Computed values

Experiment gives CuGa2O4 (Fd-3m) a formation enthalpy of -1228 kJ/mol (298 K). r2SCAN+U predicts that tetragonal CuGa$_2$O$_4$ in I4$_1$/amd, no. 141 has a formation energy of -1.74 eV per atom.